Simulation summary

Formula, Symmetry, Method, Result
ScPdSi, Pnma, DFT-PBEsol, conventional cell volume 193.5 Å³; number of formula units Z 4; volume per atom 16.12 Å³
Cu2HgIn2S5, Cm, MACE-MPA-0 (machine-learned potential), unit cell volume 459.1 Å³; number of formula units Z 2; volume per atom 22.95 Å³